Compound, Space group, Method, Result
SbO(PO4), C2/c, r2SCAN, effective mass m_n* for electrons 11° away from the c axis 0.54 mₑ; electron eff. mass (11° off the (100) normal) 0.69 mₑ; electron effective mass along the b axis 0.74 mₑ
In3Ta3O6(BO3)2, P-62m, r2SCAN, in-plane (ab) electron effective mass 0.82 mₑ; electron m* (∥ c) 0.56 mₑ
RbNiCl3, P63/mmc, r²SCAN+U, in-plane (ab) electron effective mass 8.7 mₑ; electron m* (∥ c) 31 mₑ
CsTiI2Cl, Cmcm, r²SCAN+U+rVV10, electron effective mass along the b axis 8.0 mₑ; electron m* (∥ c) 9.6 mₑ; a-axis electron effective mass 22 mₑ
C15H18Cl2O3, P-1, r²SCAN+rVV10, m_e* at 32° from a 2.3 mₑ; m_e* at 14° from the (010) plane normal 4.5 mₑ; effective electron mass at 2° to the [10−1] direction 11 mₑ
C11H18O4, P2_1, r²SCAN+rVV10, electron effective mass along the b axis 3.8 mₑ; m_e* at 3° from a 27 mₑ; electron effective mass in a direction tilted 3 degrees from the perpendicular to the ab plane 39 mₑ
CsTl(SO4)2, R-3, r2SCAN, in-plane (ab) electron effective mass 1.6 mₑ; electron m* (∥ c) 3.2 mₑ
NaAlH3BP2O10, C2/c, r2SCAN, m_e* at 8° from a 0.49 mₑ; electron effective mass along the b axis 0.51 mₑ; electron effective mass in a direction tilted 8 degrees from the perpendicular to the ab plane 0.53 mₑ
LiTl2USe4, P2/m, r²SCAN+rVV10, electron effective mass along the b axis 2.6 mₑ; effective mass m_n* for electrons 6° away from the c axis 4.6 mₑ; electron eff. mass (6° off the (100) normal) 20 mₑ
FeIn2Te4, I-4, r²SCAN+rVV10, in-plane (ab) electron effective mass 1.6 mₑ; electron m* (∥ c) 1.1 mₑ
K3Al2(PO4)3, Pna2_1, r2SCAN, electron m* (∥ c) 0.54 mₑ; electron effective mass along the b axis 0.55 mₑ; a-axis electron effective mass 0.56 mₑ
LiTlZnSe2, C2/m, r2SCAN, electron effective mass along the b axis 0.28 mₑ; electron eff. mass (3° off the (100) normal) 0.30 mₑ; effective mass m_n* for electrons 3° away from the c axis 0.49 mₑ
K2InTiCl6, P-1, r²SCAN+U+rVV10, effective electron mass at 16° to the [11−1] direction 2.3 mₑ; effective electron mass at 12° to the [1−11] direction 5.8 mₑ; effective electron mass at 10° to the [1−1−1] direction 7.0 mₑ
C22H20N2O18U2, P-1, r²SCAN+rVV10, m_e* at 6° from a 9.3 mₑ; m_e* at 12° from the (010) plane normal 28 mₑ
NaTbO2, I4_1/amd, r2SCAN, in-plane (ab) electron effective mass 0.46 mₑ; electron m* (∥ c) 0.33 mₑ
CaAg2RuF8, P2/m, r2SCAN, electron effective mass along the b axis 46 mₑ
BaAgCuSe2, Cmme, r²SCAN+rVV10, electron m* (∥ c) 0.34 mₑ; a-axis electron effective mass 0.39 mₑ; electron effective mass along the b axis 2.8 mₑ
KNaCu2Se2, P-3m1, r2SCAN, in-plane (ab) electron effective mass 0.094 mₑ; electron m* (∥ c) 0.43 mₑ
Ag2PoI4, I4/m, r²SCAN+rVV10, in-plane (ab) electron effective mass 0.64 mₑ; electron m* (∥ c) 2.2 mₑ
K3Y3PuS8, R-3m, r²SCAN+rVV10, in-plane (ab) electron effective mass 6.5 mₑ
Lu2Co(SO4)2(TeO3)2, P-1, r²SCAN+U, m_e* at 4° from a 5.0 mₑ; effective electron mass at 11° to the [111] direction 47 mₑ
Rb2KF6, Pm, r2SCAN, effective electron mass along c* 2.0 mₑ; electron effective mass along the b axis 33 mₑ
PbVO3Cl, Pnma, r²SCAN+rVV10, electron effective mass along the b axis 2.0 mₑ; electron m* (∥ c) 3.8 mₑ
GaPO3Se, P1, r2SCAN, effective electron mass at 8° to the [111] direction 0.38 mₑ; effective electron mass at 14° to the [1−1−1] direction 0.48 mₑ; effective electron mass at 26° to the [01−1] direction 0.66 mₑ